At the r2SCAN+rVV10 shifted to the HSE06 gap level, AgVP<sub>2</sub>S<sub>6</sub> (space group P2/c) shows a theoretical absorption onset energy minus bandgap of 0.12 eV, a threshold energy for direct absorption of 10 per micrometer of 1.78 eV, an α<sub>direct</sub> at λ = 589 nm of 8.7 per μm and a photovoltaic efficiency limit of a 0.5 μm film from direct optical transitions of 27.1 %. At the r2SCAN+rVV10 level, the (011) surface of C13H14Cl2N2Pb (space group P21/m) (ending in Cl over PbH, H, C, CH, H, NCl, C2N and CH) shows an empty surface state depth below E<sub>C</sub> of 0.11 eV and a half the trace of the surface stress tensor (tensile positive) of 0.1 N/m. At the DFT-r2SCAN level, TiFeCuSb (space group F-43m) shows a shear modulus G of 22.4 GPa and a Young's modulus of 63.4 GPa. According to DFT-r2SCAN, VW3P8 (space group Cm) has an elastic constant C<sub>11</sub> of 413 GPa, an elastic constant C<sub>12</sub> of 71.1 GPa, an elastic constant C<sub>13</sub> of 106 GPa, an elastic constant C<sub>22</sub> of 308 GPa, an elastic constant C<sub>23</sub> of 120 GPa and an elastic constant C<sub>33</sub> of 357 GPa.